Computed values

According to r2SCAN meta-GGA, NaLa2TaO6 (space group P21/c) has a unit-cell volume (Z = 2) of 277.6 Å³. According to SCAN+rVV10, titanium disulfide (space group P42/mnm) has a conventional cell volume (6 atoms) of 116.7 Å³. At the r2SCAN meta-GGA level, GdCdPb2 (space group P4/mmm) shows a unit-cell volume of 107.0 Å³ and a number of atoms in the cell of 4. According to r2SCAN+rVV10, KCa5Sb3 (space group P4/nmm) has a unit cell volume (18 atoms) of 597.2 Å³. At the DFT (PBEsol) level, Mg6AgAl (space group Fmmm) shows a cell volume of 652.8 Å³ and a number of atoms in the cell of 32. According to r2SCAN meta-GGA, Ba2MgIn3 (space group Cm) has a cell volume of 396.8 Å³ and a number of atoms in the cell of 12. According to PET-MAD-S 1.6+D3(BJ) (machine-learned potential), GaNH2 (space group R3m) has a unit cell volume (hexagonal axes, 12 atoms) of 125.1 Å³. At the PBEsol+D3 level, Mg5S3Se2 (space group R3m) shows a volume of the conventional unit cell (hexagonal axes) of 716.9 Å³ and a number of formula units Z of 3. According to DFT-LDA, Ba2SrTi3O9 (space group P4mm) has a volume of the conventional unit cell (15 atoms) of 180.2 Å³. According to r2SCAN meta-GGA, CuGa5Te8 (space group P-42m) has a cell volume (Z = 1) of 425.7 Å³ and a volume per atom of 30.41 Å³. According to r2SCAN meta-GGA, CsSnBiBr6 (space group P-31c) has a cell volume (18 atoms) of 797.4 Å³. At the PET-OMat-S (machine-learned potential) level, Ni2InSb (space group Pmn21) shows a unit cell volume of 135.7 Å³ and a number of formula units Z of 2. According to r2SCAN meta-GGA, Mg2HfTiO6 (space group R3) has a unit-cell volume (hexagonal axes) of 324.9 Å³, a number of atoms in the cell of 30 and a volume per atom of 10.83 Å³. According to DFT (PBEsol), Na3TaSe3Te (space group Cmc21) has a volume of the conventional unit cell (32 atoms) of 854.7 Å³ and a volume per atom of 26.71 Å³. At the DFT (PBEsol) level, Be2Al2Si2P3N3 (space group P1) shows a conventional cell volume (12 atoms) of 150.8 Å³. According to SevenNet-0 (machine-learned potential), Mg3SSe2 (space group I-4m2) has a cell volume of 307.9 Å³, a number of formula units Z of 2 and a volume per atom of 25.66 Å³.